{"formula": "SrPtGa2Si", "sg": "Imm2", "xc": "r²SCAN", "E_hull [meV/atom]": 78, "cohesive energy (E_coh) [eV atom⁻¹]": 4.23, "electronic density of states at the Fermi level N(EF) [per eV per atom]": 0.32, "bare linear specific-heat coefficient γb [mJ/(mol K²)]": 3.75, "density [g/cm^3]": 7.75, "SOC-corrected formation energy [eV atom⁻¹]": -0.650}
{"formula": "BaCa2MgNi", "sg": "P4/mmm", "xc": "r²SCAN", "E_hull [meV/atom]": 84, "cohesive energy (E_coh) [eV atom⁻¹]": 2.52, "electronic density of states at the Fermi level N(EF) [per eV per atom]": 0.53, "bare linear specific-heat coefficient γb [mJ/(mol K²)]": 6.20, "density [g/cm^3]": 3.06}
{"formula": "AgTeSe3", "sg": "C2/m", "xc": "r²SCAN+rVV10", "E_hull [meV/atom]": 93, "cohesive energy (E_coh) [eV atom⁻¹]": 2.72, "electronic density of states at the Fermi level N(EF) [per eV per atom]": 0.25, "bare linear specific-heat coefficient γb [mJ/(mol K²)]": 3.00, "density [g/cm^3]": 5.52, "SOC-corrected formation energy [eV atom⁻¹]": 0.036}
{"formula": "Mg3TiRh4", "sg": "P4/mmm", "xc": "r²SCAN", "E_hull [meV/atom]": 1, "cohesive energy (E_coh) [eV atom⁻¹]": 4.64, "electronic density of states at the Fermi level N(EF) [per eV per atom]": 0.37, "bare linear specific-heat coefficient γb [mJ/(mol K²)]": 6.96, "density [g/cm^3]": 7.57}